Computed values

When double perovskite Sr2CoUO6 is calculated with hybrid DFT (HSE06), the high-frequency dielectric constant is 4.16, the index of refraction is 2.04, the optical anisotropy Δn is 0.013, the reflectance in the transparent region below the gap is 0.117 and the electronic polarisability is 16.9 Å³ per formula unit.
We ran DFT (r2SCAN) on monoclinic Li4RhZrO6 [C2, #5] and found that its mean combined spin moment of each Rh atom and the polarization it induces is 1 μB.
When Mg4NiO5 [C2/m] is calculated with r2SCAN+U, the E_above_hull is 6 meV/atom and the theoretical density is 4.23 g cm⁻³.
When the (110) face of tilasite (CaMg(AsO4)F) (terminated by O over CaAsO, from the bulk band edges) is calculated with DFT (r2SCAN), the CBM depth below vacuum is 2.69 eV.
When orthorhombic ScCoB4 [Pbam, #55] is calculated with DFT (r2SCAN), the bare plasma frequency ωpl is 2.73 eV, the rms Fermi velocity ⟨v_F²⟩^(1/2) is 2.82 ×10⁵ m/s, the ρλ is 20.1 ×10⁻¹⁶ Ω m², the minimum plasma frequency is 2.59 eV, the maximum plasma frequency is 2.93 eV and the ρ0λ along the best axis is 18.3 ×10⁻¹⁶ Ω m².
When cubic HfZrZn2 [Fm-3m, #225] is calculated with DFT (r2SCAN), the average atomic basin volume of hafnium from Bader analysis is 17.1 Å^3, the average atomic basin volume of zirconium from Bader analysis is 16.4 Å^3 and the average atomic basin volume of zinc from Bader analysis is 19.2 Å^3.
When Zr5Cd4PbB8 [P-6m2] is calculated with a learned potential, on slabs that it relaxed and DFT didn't, the area-weighted surface energy of the Wulff shape (MLIP-relaxed slabs, no DFT relaxation) is 1.03 J/m2, the surface area share of the dominant form in the equilibrium morphology (slabs relaxed by ML potential, not DFT) is 69 %, the equilibrium morphology flatness from MLFF-optimised slabs without DFT re-optimisation is 4.19, the Wulff shape elongation (MLIP-relaxed slabs, no DFT relaxation) is 1 and the equilibrium morphology sphericity (slabs optimised by ML potential, not by DFT) is 0.67.
We ran DFT-PBEsol on a neutral La vacancy (V_La) (7-fold site) in hexagonal La5Pb3Sb [P63/mcm, #193] (simulation box of 36 atoms) and found that its density of states within about 0.4 eV of the Fermi energy is 0.907 states/eV per atom.
We ran r2SCAN+rVV10 on FrZnBi [P-6m2] and found that its 3d-projected local density of states at the Fermi level per eV per zinc atom is 0.002, its 6s-projected local density of states at the Fermi level per eV per bismuth atom is 0.001 and its 6p-projected local density of states at the Fermi level per eV per bismuth atom is 0.052.
We ran DFT (r2SCAN) on monoclinic BaYbAgS3 [C2/m, #12] and found that its formation energy is -1.75 eV per atom.
We ran r2SCAN+rVV10 on 83HfO2–17SiO2 glass (mol%) (remark: a learned potential made the glass) and found that its k_min(300 K) in the Cahill-Pohl model is 0.91 W m-1 K-1, its Cahill–Pohl κ_min in the high-temperature limit is 1.0 W m-1 K-1, its P-wave velocity VP is 4.80 km/s and its transverse elastic wave velocity is 2.46 km/s.
When CaMgPdGe2 [I-4m2] is calculated with DFT (r2SCAN), the principal component of the electric field gradient at the calcium site is 0.66 ×10²¹ V/m², the asymmetry parameter η of the Ca EFG tensor is 0.00, the abs(CQ) for Ca is 0.651 MHz, the max. NQR freq. (Ca) is 0.140 MHz, the principal component of the electric field gradient at the magnesium site is -0.20 ×10²¹ V/m² and the asymmetry parameter η of the Mg EFG tensor is 0.00.